Formula; Space group; Method; Result
V4Cr3; Cm, No. 8; DFT (r2SCAN); "V 3d PDOS at EF (states/eV/V atom) 1.12; Cr 3d PDOS at EF (states/eV/Cr atom) 0.62"
VRhGa2; P4/mmm, No. 123; DFT (r2SCAN); "V 3d PDOS at EF (states/eV/V atom) 1.59; Rh 4d PDOS at EF (states/eV/Rh atom) 0.52; Ga 4s PDOS at EF (states/eV/Ga atom) 0.031; Ga 4p PDOS at EF (states/eV/Ga atom) 0.20"
Y2TiCo2; Immm, No. 71; DFT (r2SCAN); "Y 4d PDOS at EF (states/eV/Y atom) 0.61; Ti 3d PDOS at EF (states/eV/Ti atom) 0.72; Co 3d PDOS at EF (states/eV/Co atom) 0.48"
Ca2Pd2Pt4P; I4/mmm, No. 139; DFT (r2SCAN); "Ca 3d PDOS at EF (states/eV/Ca atom) 0.088; Pd 4d PDOS at EF (states/eV/Pd atom) 0.35; Pt 5d PDOS at EF (states/eV/Pt atom) 0.49; P 3p PDOS at EF (states/eV/P atom) 0.60"
Fe3PdAl4; P2/m, No. 10; DFT (r2SCAN); "Fe 3d PDOS at EF (states/eV/Fe atom) 0.62; Pd 4d PDOS at EF (states/eV/Pd atom) 0.11; Al 3p PDOS at EF (states/eV/Al atom) 0.15"
thorium hexaboride; Pm-3m, No. 221; DFT (r2SCAN); "Th 6d PDOS at EF (states/eV/Th atom) 0.28; Th 5f PDOS at EF (states/eV/Th atom) 0.52; B 2p PDOS at EF (states/eV/B atom) 0.091"
VNiPd2As2; Pmc2_1, No. 26; DFT (r2SCAN); "V 3d PDOS at EF (states/eV/V atom) 0.87; Ni 3d PDOS at EF (states/eV/Ni atom) 0.36; Pd 4d PDOS at EF (states/eV/Pd atom) 0.21; As 4s PDOS at EF (states/eV/As atom) 0.033; As 4p PDOS at EF (states/eV/As atom) 0.22"
MgPd3Pt6; P2_1/m, No. 11; DFT (r2SCAN); "Pd 4d PDOS at EF (states/eV/Pd atom) 1.31; Pt 5d PDOS at EF (states/eV/Pt atom) 1.18"
Ni2Ir; P-3m1, No. 164; DFT (r2SCAN); "Ni 3d PDOS at EF (states/eV/Ni atom) 1.08; Ir 5d PDOS at EF (states/eV/Ir atom) 0.87"
YRh5Si2; Immm; DFT (r2SCAN); "Y 4d PDOS at EF (states/eV/Y atom) 0.32; Rh 4d PDOS at EF (states/eV/Rh atom) 0.65; Si 3p PDOS at EF (states/eV/Si atom) 0.20"
Tl3RuBr2F6; C2/m, No. 12; DFT (r2SCAN); "Tl 6s PDOS at EF (states/eV/Tl atom) 0.035; Tl 6p PDOS at EF (states/eV/Tl atom) 0.012; Ru 4d PDOS at EF (states/eV/Ru atom) 1.40; Br 4p PDOS at EF (states/eV/Br atom) 0.11; F 2p PDOS at EF (states/eV/F atom) 0.10"
Fe2Rh3Pd; P4/mmm, No. 123; DFT (r2SCAN); "Fe 3d PDOS at EF (states/eV/Fe atom) 0.25; Rh 4d PDOS at EF (states/eV/Rh atom) 0.37; Pd 4d PDOS at EF (states/eV/Pd atom) 0.56"
NiPd5As; P4/mmm; DFT (r2SCAN); "Ni 3d PDOS at EF (states/eV/Ni atom) 0.82; Pd 4d PDOS at EF (states/eV/Pd atom) 0.20; As 4s PDOS at EF (states/eV/As atom) 0.051; As 4p PDOS at EF (states/eV/As atom) 0.29"
Ag2Au3Ga2; C2/m, No. 12; DFT (r2SCAN); "Ag 4d PDOS at EF (states/eV/Ag atom) 0.049; Au 5d PDOS at EF (states/eV/Au atom) 0.076; Ga 4s PDOS at EF (states/eV/Ga atom) 0.11; Ga 4p PDOS at EF (states/eV/Ga atom) 0.33"
WCoSi; Pnma; DFT (r2SCAN); "W 5d PDOS at EF (states/eV/W atom) 0.60; Co 3d PDOS at EF (states/eV/Co atom) 0.68; Si 3p PDOS at EF (states/eV/Si atom) 0.085"
La2ScIn; P4/mmm; DFT (r2SCAN); "La 5d PDOS at EF (states/eV/La atom) 0.96; La 4f PDOS at EF (states/eV/La atom) 0.11; Sc 3d PDOS at EF (states/eV/Sc atom) 1.11; In 5s PDOS at EF (states/eV/In atom) 0.004; In 5p PDOS at EF (states/eV/In atom) 0.17"
CaMg3; P6_3/mmc, No. 194; DFT (r2SCAN); Ca 3d PDOS at EF (states/eV/Ca atom) 0.80
ScHfAu2Ga2; P-6m2, No. 187; DFT (r2SCAN); "Sc 3d PDOS at EF (states/eV/Sc atom) 1.01; Hf 5d PDOS at EF (states/eV/Hf atom) 0.89; Au 5d PDOS at EF (states/eV/Au atom) 0.085; Ga 4s PDOS at EF (states/eV/Ga atom) 0.028; Ga 4p PDOS at EF (states/eV/Ga atom) 0.22"
ZrTi3C2Sb2; P3m1, No. 156; DFT (r2SCAN); "Zr 4d PDOS at EF (states/eV/Zr atom) 0.59; Ti 3d PDOS at EF (states/eV/Ti atom) 1.02; C 2p PDOS at EF (states/eV/C atom) 0.082; Sb 5s PDOS at EF (states/eV/Sb atom) 0.024; Sb 5p PDOS at EF (states/eV/Sb atom) 0.55"
CaNiIn; Pnma, No. 62; DFT (r2SCAN); "Ca 3d PDOS at EF (states/eV/Ca atom) 0.34; Ni 3d PDOS at EF (states/eV/Ni atom) 0.50; In 5s PDOS at EF (states/eV/In atom) 0.037; In 5p PDOS at EF (states/eV/In atom) 0.60"
Sc3Ni3Si; C2/m, No. 12; DFT (r2SCAN); "Sc 3d PDOS at EF (states/eV/Sc atom) 0.76; Ni 3d PDOS at EF (states/eV/Ni atom) 0.42; Si 3p PDOS at EF (states/eV/Si atom) 0.50"
La6SbAs2P3; C2/m, No. 12; r²SCAN+rVV10; P 3p PDOS at EF (states/eV/P atom) 0.027
RuAl2; I4/mmm, No. 139; DFT (r2SCAN); "Ru 4d PDOS at EF (states/eV/Ru atom) 0.069; Al 3p PDOS at EF (states/eV/Al atom) 0.016"
Zn13Ga3; Amm2, No. 38; DFT (r2SCAN); "Zn 3d PDOS at EF (states/eV/Zn atom) 0.006; Ga 4s PDOS at EF (states/eV/Ga atom) 0.036; Ga 4p PDOS at EF (states/eV/Ga atom) 0.38"
TaNi2B2; Cmc21; DFT (r2SCAN); "Ta 5d PDOS at EF (states/eV/Ta atom) 0.74; Ni 3d PDOS at EF (states/eV/Ni atom) 0.59; B 2p PDOS at EF (states/eV/B atom) 0.18"
ScNiAl4; Cmcm, No. 63; DFT (r2SCAN); "Sc 3d PDOS at EF (states/eV/Sc atom) 0.65; Ni 3d PDOS at EF (states/eV/Ni atom) 0.24; Al 3p PDOS at EF (states/eV/Al atom) 0.19"
Zn5Ga2Al2; Imma, No. 74; DFT (r2SCAN); "Zn 3d PDOS at EF (states/eV/Zn atom) 0.012; Ga 4s PDOS at EF (states/eV/Ga atom) 0.14; Ga 4p PDOS at EF (states/eV/Ga atom) 0.30; Al 3p PDOS at EF (states/eV/Al atom) 0.31"
Ti4CuAl3; Pmma, No. 51; DFT (r2SCAN); "Ti 3d PDOS at EF (states/eV/Ti atom) 0.75; Cu 3d PDOS at EF (states/eV/Cu atom) 0.13; Al 3p PDOS at EF (states/eV/Al atom) 0.20"
Ti3GaN; P4/mbm, No. 127; DFT (r2SCAN); "Ti 3d PDOS at EF (states/eV/Ti atom) 0.85; Ga 4s PDOS at EF (states/eV/Ga atom) 0.015; Ga 4p PDOS at EF (states/eV/Ga atom) 0.14; N 2p PDOS at EF (states/eV/N atom) 0.055"
SrSnBi4; C2/m, No. 12; r²SCAN+rVV10; "Sr 4d PDOS at EF (states/eV/Sr atom) 0.15; Sn 5s PDOS at EF (states/eV/Sn atom) 0.062; Sn 5p PDOS at EF (states/eV/Sn atom) 0.27; Bi 6s PDOS at EF (states/eV/Bi atom) 0.030; Bi 6p PDOS at EF (states/eV/Bi atom) 0.34"
Ge2AsTe4; C2/m, No. 12; r²SCAN+rVV10; "Ge 4s PDOS at EF (states/eV/Ge atom) 0.18; Ge 4p PDOS at EF (states/eV/Ge atom) 0.073; As 4s PDOS at EF (states/eV/As atom) 0.058; As 4p PDOS at EF (states/eV/As atom) 0.15; Te 5s PDOS at EF (states/eV/Te atom) 0.009; Te 5p PDOS at EF (states/eV/Te atom) 0.36"
Y2Pd3AgSn4; P-4m2; DFT (r2SCAN); "Y 4d PDOS at EF (states/eV/Y atom) 0.66; Pd 4d PDOS at EF (states/eV/Pd atom) 0.22; Ag 4d PDOS at EF (states/eV/Ag atom) 0.079; Sn 5s PDOS at EF (states/eV/Sn atom) 0.057; Sn 5p PDOS at EF (states/eV/Sn atom) 0.38"